Crystal  Functional  Remark  Result
tetragonal CdSnAs2 (100) with a tetragonal ZnSnAs2 (100) overlayer, lattice match 2  r2SCAN+rVV10 with dielectric-dependent hybrid r2SCAN band edges  not checked against measurements  conduction band offset E_c(ZnSnAs2) − E_c(CdSnAs2) 0.46 eV
tetragonal CuInSe2 (110) with a cubic GaAs (110) overlayer  r2SCAN+rVV10 with dielectric-dependent hybrid r2SCAN band edges  this method missed its lab check  conduction band offset E_c(GaAs) − E_c(CuInSe2) 0.73 eV
orthorhombic MgB7 (011) with a cubic antiperovskite Sr3BiN (110) overlayer  r2SCAN+rVV10 with HSE06 band edges  -  conduction band offset E_c(Sr3BiN) − E_c(MgB7) -0.64 eV